First-principles data

TaMoSe4 (space group Pm, monoclinic) was studied in r²SCAN+rVV10, where its volume of the unit cell equals 255.7 Å³ and its number of formula units Z equals 2.

Within r²SCAN, triclinic CuWO4 (space group P-1, triclinic) is found to have a volume of the unit cell (12 atoms) of 133.6 Å³.